Simulation summary

When Bi2In4S9 (space group P21/m) is calculated with strained cells' levels (r²SCAN, without spin-orbit coupling), the electrons' deformation potential is 2.2 eV.
When Cu2GaAlSe2S2 (space group C2) is calculated with strained cells' levels (r²SCAN, without spin-orbit coupling), the electrons' deformation potential is 6.3 eV.
We ran strained cells' levels (r²SCAN, without spin-orbit coupling) on AlGaTl2Te4 (space group I-42m) (temperature: 600, bands: hse06, carriers: electrons, doping: 19) and found that its electrons' deformation potential is 3.9 eV.
We ran strained cells' levels (r²SCAN, without spin-orbit coupling) on Sc2SeS2 (space group Immm) and found that its electrons' deformation potential is 3.2 eV.